First-principles data

Within DFT (PBEsol), tetragonal niobium molybdenum chromium carbide NbMoCr2C2 (P4mm) is found to have a conventional cell volume of 66.12 Å³ and a number of atoms in the cell of 6. Within r2SCAN+U, monoclinic NiMnO5As (C2/c) is found to have a conventional cell volume (Z = 4) of 370.2 Å³. Within DFT (PBEsol), Pt8Cd (I4/mmm) is found to have a conventional cell volume (18 atoms) of 276.1 Å³ and a volume per atom of 15.34 Å³. Within DFT (PBEsol), tetragonal manganese distannide (MnSn2) (I4/mcm) is found to have a conventional cell volume of 225.1 Å³ and a number of atoms in the cell of 12. tetragonal Ag-Pd-Zn compound AgPdZn2 (P4/mmm) was studied in MS-B86bl, where its conventional cell volume (4 atoms) equals 58.22 Å³. Within SevenNet-0 (machine-learned potential), orthorhombic indium gallium arsenide In2GaAs3 (Imm2) is found to have a conventional cell volume (12 atoms) of 331.4 Å³ and a volume per atom of 27.61 Å³. Within HSE06 hybrid DFT, stannite HgCu2GeS4 (I-42m) is found to have a conventional cell volume of 322.9 Å³ and a number of atoms in the cell of 16. double perovskite OsInCa2O6 was studied in r2SCAN meta-GGA, where its conventional cell volume (20 atoms) equals 244.8 Å³. Within r2SCANh, tetragonal ordered In0.5Ga0.5As (I-42d) is found to have a conventional cell volume (16 atoms) of 404.0 Å³. Within vdW-DF-cx, D022 vanadium trialuminide is found to have a conventional cell volume of 116.9 Å³ and a number of atoms in the cell of 8. Within r2SCAN meta-GGA, orthorhombic Cu2SrSiSe4 (I222) is found to have a conventional cell volume (Z = 2) of 377.3 Å³ and a volume per atom of 23.58 Å³. hexagonal magnesium manganese vanadium telluride MgMnVTe3 (P-6m2) was studied in r2SCAN+rVV10, where its conventional cell volume (12 atoms) equals 291.8 Å³. Within r2SCAN meta-GGA, tetragonal platinum nickel palladium germanide Pt2NiPdGe2 (P-4m2) is found to have a conventional cell volume (6 atoms) of 87.28 Å³. Within r2SCAN+rVV10, triclinic NbTa5Cs6BrF35 (P1) is found to have a conventional cell volume (Z = 1) of 857.8 Å³ and a volume per atom of 17.87 Å³. tetragonal barium beryllium nitride Ba2BeN2 (I4/mmm) was studied in PBEsol+D3(BJ), where its conventional cell volume equals 191.5 Å³, its number of atoms in the cell equals 10 and its volume per atom equals 19.15 Å³. orthorhombic Al3B4Sb5As2 (Imm2) was studied in DFT (PBEsol), where its conventional cell volume (Z = 2) equals 583.3 Å³ and its volume per atom equals 20.83 Å³. rhombohedral platinum cobalt oxide PtCoO2 (R-3m) was studied in r2SCAN+SOC, where its conventional cell volume (hexagonal axes) equals 122.8 Å³, its number of formula units Z equals 3 and its volume per atom equals 10.23 Å³. Within HSE06 hybrid DFT, RaCa2As2 (P-3m1) is found to have a conventional cell volume of 171.5 Å³ and a number of formula units Z of 1. Within PET-OMat-S (machine-learned potential), rhombohedral hafnium tantalum carbide HfTaC2 (R-3m) is found to have a conventional cell volume (hexagonal axes, Z = 3) of 141.7 Å³ and a volume per atom of 11.81 Å³. Within r2SCAN+rVV10, trigonal potassium hexachloroplumbate (K2PbCl6) (P-31m) is found to have a conventional cell volume of 300.9 Å³ and a number of formula units Z of 1. tetragonal PbSnSi2Ge4 (I-4) was studied in DFT-LDA, where its conventional cell volume equals 383.0 Å³ and its number of atoms in the cell equals 16. Within HSE06 hybrid DFT, cubic Sc-Ag-Zn-Al compound ScAgZnAl (F-43m) is found to have a conventional cell volume (Z = 4) of 275.2 Å³. Within r2SCAN meta-GGA, tetragonal Mn-Rh compound MnRh4 (I4/m) is found to have a conventional cell volume (Z = 2) of 137.4 Å³. Within TM, NiAs-type SnPt is found to have a conventional cell volume (4 atoms) of 79.80 Å³. Within r2SCAN meta-GGA, monoclinic manganese zirconium selenide MnZrSe3 (C2/m) is found to have a conventional cell volume (Z = 4) of 488.8 Å³. Within DFT (PBEsol), tetragonal scandium hafnium tantalum oxide ScHfTaO6 (P42nm) is found to have a conventional cell volume of 215.9 Å³ and a number of atoms in the cell of 18. Within r2SCAN0, monoclinic ZnCu2GeS3Te (Cm) is found to have a conventional cell volume (Z = 2) of 326.6 Å³. Ca2SeTe (R-3m) was studied in DFT (PBE), where its conventional cell volume (hexagonal axes) equals 354.0 Å³, its number of formula units Z equals 3 and its volume per atom equals 29.50 Å³. Within r2SCAN+rVV10, hexagonal yttrium tantalum telluride Y2TaTe5 (P63/mmc) is found to have a conventional cell volume (Z = 2) of 515.8 Å³ and a volume per atom of 32.24 Å³. Within PET-OMAD-S (machine-learned potential), B6N3Sb2P (P31m) is found to have a conventional cell volume of 127.1 Å³ and a number of formula units Z of 1. CaLaY2C8 (Imma) was studied in PET-OMAD-S (machine-learned potential), where its conventional cell volume equals 703.7 Å³, its number of atoms in the cell equals 48 and its volume per atom equals 14.66 Å³. Within r2SCAN+U, monoclinic NaCrO5P (C2/c) is found to have a conventional cell volume (32 atoms) of 339.8 Å³.